Task: estimate the r2SCAN+rVV10 result for Fm-3m CoSi2(111) on I41/a CaMoO4(112) (remark: this method failed a lab check: work of separation).
Answer: work of separation (WoS) 1.00 J m-2

Task: estimate the r2SCAN+rVV10 result for the hexagonal MoS2(0001)/rhombohedral LaAlO3(0001) interface.
Answer: work of separation (WoS) 0.381 J m-2, d_min (film–substrate) 2.99 Å and interface dipole Δ 0.0764 eV